Computed values

cubic TiCrCs2N4 [F-43m, No. 216] | r2SCAN+rVV10 | total spin moment: 0.00 μB/formula unit
triclinic NbNi2O5 [P-1, No. 2] | r2SCAN+U | magnetic moment: 0.00 μB/formula unit
TiFeSe2F2 [Pm] | HSE (remark: another spin order may be lower) | total magnetic moment: 4.00 μB/formula unit
trigonal AlScPdTe5 [P3m1, No. 156] | r2SCAN+rVV10 | total magnetic moment per formula unit: 0.00 μB